Calculated properties

Ir3Te2Se4 (C2/m) by r²SCAN => bare intraband plasma frequency ħω_p 1.72 eV, smallest eigenvalue of the unscreened plasma frequency tensor 1.13 eV, lowest plasmon energy 0.48 eV, interband transition threshold 0.56 eV, width of the transparent window on the high-energy side of the plasmon 0.08 eV, solar energy absorption of an opaque layer 56 %
(10-11) Ti2GeN surface (P6_3/mmc) by r²SCAN => E_surf 1.7 J/m²
Mg3NiRh2 (Cmmm) by r²SCAN => mean Mg Bader volume 5.2 Å^3, mean Ni Bader volume 20.3 Å^3, mean Rh Bader volume 25.3 Å^3
Rb3Bi2InS6 (C2/m) by r2SCAN+rVV10 => electric field gradient (EFG) Vzz at bismuth nuclei 1.80 ×10²¹ V/m², Bi quadrupolar asymmetry parameter ηQ 0.02, magnitude of the Bi quadrupole coupling constant 18.4 MHz, highest zero-field quadrupole resonance frequency of the Bi nuclei 3.06 MHz, electric field gradient (EFG) Vzz at indium nuclei 1.70 ×10²¹ V/m², In quadrupolar asymmetry parameter ηQ 0.39
(0 0 1) CaMnBi2 surface (P4/nmm), outermost layer Ca, subsurface Bi and, on the other side, outermost layer 2 Bi, subsurface Ca by r2SCAN+rVV10 => mean specific surface energy 0.91 J/m², isotropic part of the mean tensile surface stress 0.5 N/m
HfTiPd (P4/nmm) by HSE => calculated electronic band gap 0.0 eV
Ti4CuO2 (Cmcm) by r²SCAN => real part of the dielectric constant at a wavelength of 633 nm 0.45, imaginary permittivity ε″ at 633 nm 21
(1 1 0) CsCl-type MnNi surface by r²SCAN => r²SCAN adsorption energy of H2O -0.57 eV, r²SCAN adsorption energy of NH3 -0.83 eV, r2SCAN adsorption energy difference (H2O minus NH3) 0.258 eV
I-42d SiO2(101) on I41/a SrAu2O4(110) by r2SCAN+rVV10 with HSE06 band edges => valence band offset Ev(film) − Ev(substrate) -1.50 eV, conduction band offset Ec(film) − Ec(substrate) 3.20 eV
Lu2NiO4 (P21/c) by r2SCAN+U (remark: the magnetic order is undecided) => maximum on-site magnetic moment 1.68 μB, net magnetization 0.00 T, energy by which FM order is favored over the best competing order -0.1 meV per magnetic atom
SeO2 (P212121), holes by r2SCAN with spin–orbit coupling (remark: The holes are so heavy that they may hop rather than move in bands, which the calculation assumes) => maximum PF/τ at 300 K 29 ×10¹⁰ W/(m K² s), maximum PF/τ at 600 K 38 ×10¹⁰ W/(m K² s), maximum PF/τ at 900 K 37 ×10¹⁰ W/(m K² s)
RhRuO4 (I4_1md) by r²SCAN => mean Rh Bader volume 10.9 Å^3, mean Ru Bader volume 10.4 Å^3, mean O Bader volume 10.3 Å^3